First-principles data

| compound | space group | theory | remark | ratio of bulk to shear moduli (K/G) | longitudinal speed of sound [km s⁻¹] | transverse acoustic velocity [km s⁻¹] | average sound speed v_avg [km s⁻¹] | θ_D [K] | lower limit of lattice thermal conductivity [W/(m K)] |
|---|---|---|---|---|---|---|---|---|---|
| rhombohedral ordered LaIn0.25Al0.75 | R-3m, No. 166 | DFT (r2SCAN) | metallic, and in good metals electrons carry most of the heat | 1.79 | 4.06 | 2.30 | 2.56 | 249 | 0.52 |
| monoclinic FFeO | P21/c, No. 14 | r2SCAN+U | - | 2.59 | 6.48 | 3.27 | 3.67 | 492 | 1.5 |
| rhombohedral Cl18PaTa6 | R-3, No. 148 | r2SCAN+rVV10 | - | 1.30 | 2.81 | 1.73 | 1.91 | 194 | 0.40 |
| rhombohedral GeTeZr2 | R3m, No. 160 | DFT (r2SCAN) | metallic, and in good metals electrons carry most of the heat | 1.73 | 5.08 | 2.90 | 3.22 | 339 | 0.76 |
| Cu2InGaTe2Se2 | C2 | r2SCAN+rVV10 | - | 2.41 | 4.00 | 2.07 | 2.31 | 234 | 0.52 |
| monoclinic AgAuPd | C2, No. 5 | DFT (r2SCAN) | metallic, and in good metals electrons carry most of the heat | 3.58 | 3.81 | 1.72 | 1.94 | 227 | 0.62 |
| trigonal Bi2CaO6 | P-31m, No. 162 | DFT (r2SCAN) | - | 2.09 | 4.63 | 2.50 | 2.79 | 339 | 0.89 |
| tetragonal CrGaPd6 | P4/mmm, No. 123 | DFT (r2SCAN) | metallic, and in good metals electrons carry most of the heat | 3.28 | 4.74 | 2.21 | 2.48 | 302 | 0.85 |
| orthorhombic Cr2Zr | Cmcm, No. 63 | DFT (r2SCAN) | metallic, and in good metals electrons carry most of the heat | 1.72 | 4.71 | 2.69 | 2.99 | 349 | 0.86 |
| Li3BiO4 | P42/mnm | DFT (r2SCAN) | - | 1.51 | 5.33 | 3.16 | 3.50 | 483 | 1.4 |
| (C4H8N10)Cl2·2H2O | P-1 | r2SCAN+rVV10 | - | 2.05 | 4.27 | 2.32 | 2.59 | 362 | 1.1 |
| rhombohedral CN3V6 | R3, No. 146 | DFT (r2SCAN) | metallic, and in good metals electrons carry most of the heat | 2.04 | 8.94 | 4.87 | 5.43 | 755 | 2.3 |